Calculated properties

HfCr<sub>3</sub>Ge<sub>2</sub> [P6<sub>3</sub>/mmc] by DFT (r2SCAN) => magnetisation 0.25 T, spin polarisation at Fermi level -99 %